Calculated properties

Ca2Pd3AgAl4 (P-4m2) / r2SCAN / modulus of rigidity (G) 19.0 GPa / modulus of elasticity in tension 53.1 GPa / Poisson ratio (ν) 0.40 / theoretical density 5.29 g cm⁻³ / K 88.2 GPa / A$_U$ 1.9
orthorhombic GaAg$_5$Sc$_6$ (Cmmm) / r2SCAN / modulus of rigidity (G) 37.3 GPa / modulus of elasticity in tension 98.0 GPa / Poisson ratio (ν) 0.32 / theoretical density 6.16 g cm⁻³ / K 88.7 GPa / A$_U$ 0.98
Sr2CaO3 (C2/m) / r²SCAN+rVV10 / modulus of rigidity (G) 66 GPa / modulus of elasticity in tension 164 GPa
Ca4Zn2N (I41/amd) / r2SCAN / modulus of rigidity (G) 26.3 GPa / modulus of elasticity in tension 65.5 GPa / Poisson ratio (ν) 0.24 / theoretical density 3.07 g cm⁻³ / K 41.8 GPa / A$_U$ 0.38